| Crystal | Space group | System | Theory | Remark | Result |
|---|---|---|---|---|---|
| Fe5Si2B | I4/mcm | - | r²SCAN | - | volume 10.5 Å³ per atom |
| Cu2MnAlSe4 | I-42m, no. 121 | - | r²SCAN | - | bulk modulus 66 GPa |
| ordered Ga0.875Al0.125Sb | F-43m, no. 216 | vacant Al site (Va_Al), at the allowed chemical potentials that minimize its formation energy | r2SCAN+rVV10 with HSE06 band edges | further charges may be stable | formation energy with Fermi level in mid gap 1.65 eV |
| ZrFeP | Pnma, no. 62 | - | r²SCAN | - | bulk modulus 158 GPa |
| defect chalcopyrite CdAl2Se4 | I-4 | - | r2SCAN and r2SCAN+rVV10 | signs depend on the cell's orientation | Pockels coefficient (r41) 2.74 pm/V; Pockels coefficient (r63) 2.24 pm/V; Pockels coefficient (r51) 0.42 pm/V; Pockels coefficient (r13) 0.36 pm/V |
| cubic SrTaO3 | - | - | r²SCAN | - | plasma frequency 5.04 eV; rms Fermi velocity 7.54 ×10⁵ m/s; resistivity times mean free path 14.6 ×10⁻¹⁶ Ω m² |
| C5H6FN3O3 | P21/m, no. 11 | - | r2SCAN+rVV10 | - | energy above hull 162 meV/atom; cohesive energy 4.83 eV/atom; density 1.75 g/cm³ |
| Ba6Au2O | P21/c | - | r²SCAN | - | mean Bader basin volume (Ba) 38.6 Å³; mean Bader basin volume (Au) 49.8 Å³; mean Bader basin volume (O) 17.6 Å³ |
| La2Ni3PtSn4 | P-4m2 | - | r²SCAN | - | interband ε2 (0.5 eV) 52; interband ε2 (0.75 eV) 30; interband ε2 (1 eV) 24; interband ε2 (1.25 eV) 18; interband ε2 (1.5 eV) 16; interband ε2 (2 eV) 14 |
| CaTiIrO6 | P-31c, no. 163 | - | HSE | - | calculated least direct gap 2.04 eV |
| AlGaS3 | Pmm2 | - | PET-OMAD-S (machine-learned potential) | - | bulk modulus 31 GPa |
| Ag3Cr(NH3)6(CN)6·2H2O | P-1, no. 2 | - | r2SCAN+rVV10 | - | elastic constant (C24) -2.8 GPa; elastic constant (C25) -0.1 GPa; elastic constant (C26) -1.4 GPa; elastic constant (C34) -9.1 GPa; elastic constant (C35) 0.8 GPa; elastic constant (C36) -0.8 GPa |
| Ta2NbIr | Ama2 | - | LDA | - | volume 16.3 Å³ per atom |
| Ho2SiO4S | Pbcm, no. 57 | at T = 600 K | r²SCAN | - | cubic forces at classical thermal displacements percent of harmonic 19; four phonon percent of heat carrying phonons scattering 8; tunnelling percent of conductivity 23 |
| CsRb2ZnH5 | I4/mcm, no. 140 | - | r²SCAN | - | electrons per atom (filled shells, Cs 5p) 6.0; band centre from the valence band top (filled shells, Cs 5p) -8.21 eV; electrons per atom (filled shells, Rb 4p) 6.0; band centre from the valence band top (filled shells, Rb 4p) -11.03 eV; electrons per atom (filled shells, Zn 3d) 10; band centre from the valence band top (filled shells, Zn 3d) -5.82 eV |
| RbAgIBr6 | Imm2 | - | r2SCAN+rVV10 | - | nearest neighbours (Ag–Br) 2.53 Å; nearest neighbours (I–Br) 2.64 Å; nearest neighbours (Rb–Br) 3.40 Å |
| Sr2Au4Al3Ge | P-4m2, no. 115 | - | r²SCAN | - | field gradient Vzz (Sr) 2.31 ×10²¹ V/m²; field gradient's asymmetry (Sr) 0.69; quadrupole coupling size (Sr) 17.0 MHz; highest NQR line (Sr) 2.73 MHz; field gradient Vzz (Ge) -5.52 ×10²¹ V/m²; field gradient's asymmetry (Ge) 0.00 |
| Ba6BiP3 | P21/m | - | r2SCAN+rVV10 | - | nearest neighbours (Ba–P) 3.12 Å; nearest neighbours (Ba–Bi) 3.61 Å |
| Ta2Co2AlSb | I-42d, no. 122 | at T = 600 K | r²SCAN | - | lattice thermal conductivity 8.2 W/(m K); isotopically pure lattice thermal conductivity 8.2 W/(m K); lattice thermal conductivity in 100 nm grains 5.2 W/(m K); lattice thermal diffusivity 3.3 mm²/s; isochoric heat capacity 2.46 MJ/(m³ K); heat capacity weighted anharmonic linewidth percent of frequency 1.1 |
| Rh2SbTe | P-6m2 | - | r²SCAN | - | colour CIELAB (L*) 77; colour CIELAB (a*) 1; colour CIELAB (b*) 9; colour CIELAB (C*) 9 |
| Cu2NiSiO5 | C2/m | - | HSE | - | free path beyond which half of the heat is carried at 300 K by the Boltzmann equation in HSE06 51.0 nm; share of the heat-carrying phonons' scattering that is by four-phonon collisions at 300 K by the Boltzmann equation in HSE06 15.4 % |
| TiVC | I-42d, no. 122 | - | r²SCAN | - | formation energy -0.63 eV per atom |
| Sr2Au4GeSb3 | P-4m2, no. 115 | - | r2SCAN+rVV10 | - | volume 24.4 Å³ per atom |
| Cs4RuO4 | C2/m | - | r2SCAN+rVV10 | - | shear modulus 13.2 GPa; Young's modulus 34.9 GPa; Poisson ratio 0.32; density 5.41 g/cm³; hydrostatic bulk modulus 30.3 GPa; universal anisotropy index 1.2 |